Simulation summary

[DFT (r2SCAN)] orthorhombic TiNiGe (space group Pnma): softest optical mode frequency at q = 0 (negative if unstable) = 112.3 cm^-1
[optB86b-vdW] CdMgSn (space group P4/nmm), on the lattice of CdMnSn: D(E) averaged from about 0.4 eV below to about 0.4 eV above E_F = 0.368 states/eV per atom
[DFT (r2SCAN)] LaScNi2Si2 (space group P-3m1): superconducting Tc (mu* = 0.10) = 0.61 K, superconducting Tc (mu* = 0.16) = 0.00 K
[DFT (r2SCAN)] hexagonal YScO₃ (yttrium orthoscandate) (space group P6₃cm): c_v at 298 K = 0.535 J g⁻¹ K⁻¹
[DFT (r2SCAN)] hexagonal La₇Rh₃ (space group P6₃mc): ρ (I ∥ a) at 300 K = 340 μΩ-cm, electrical resistivity along the c axis at 300 K = 240 μΩ-cm
[BEEF-vdW] tetragonal La₃Al (space group I4/mmm): D(E) averaged from about 0.2 eV below to about 0.2 eV above E_F = 1.446 states/eV per atom, mean Fermi speed = 3.228 10⁵ m/s
[DFT (r2SCAN)] Sr3Ni4Zn2 (space group C2/m): R at λ = 450 nm = 52 %, R at λ = 550 nm = 54 %, R at λ = 633 nm = 54 %, R at λ = 650 nm = 54 %
[r2SCAN+rVV10] orthorhombic Cs₂WS₄ (cesium tetrathiotungstate) (space group Pnma): dE_g/dP = -33.6 meV/GPa, calculated derivative of the band gap with respect to ln V = 0.57 eV, calculated logarithmic volume derivative of the minimum direct bandgap = 0.57 eV, bulk modulus (K) = 17.1 GPa